Calculations on tetragonal LaFe2GeP (space group I4mm, No. 107) with r2SCAN yield a net moment per formula unit of 0.00 μB.

Calculations on monoclinic Mg2B5 (space group C2/m, No. 12) with r2SCAN yield a net moment per formula unit of 0.00 μB.

With r2SCAN, we obtain for orthorhombic RbY12Ge10Te2 (space group Cmmm, No. 65) a net moment per formula unit of 0.00 μB.

With r2SCAN, we obtain for LaCoSnN (space group P4/nmm) (remark: another spin order may be lower) a net moment per formula unit of 1.31 μB.

With PBEsol, we obtain for tetragonal Li3Cu2P2 (space group P-4m2, No. 115) a net moment per formula unit of 0.00 μB.

With r2SCAN, we obtain for Mo2SiB2 (space group Cmcm) a net moment per formula unit of 0.00 μB.

With r2SCAN, we obtain for La12Co6Au (space group Im-3) a net moment per formula unit of 0.8 μB.

With r2SCAN, we obtain for tetragonal Cu3VO4 (space group I-42m, No. 121) a net moment per formula unit of 0.00 μB.

Calculations on In2Co3Ni3C2 (space group P-4m2) with r2SCAN (remark: another spin order may be lower) yield a net moment per formula unit of 3.89 μB.

Calculations on orthorhombic PdFe5B2 (space group Immm, No. 71) with PBEsol (remark: another spin order may be lower) yield a net moment per formula unit of 9.69 μB.

With r2SCAN, we obtain for Mn4As3 (space group I-4m2) a net moment per formula unit of 0.33 μB.

Calculations on orthorhombic RbBiO2 (space group Pbcm, No. 57) with r2SCAN+rVV10 yield a net moment per formula unit of 0.00 μB.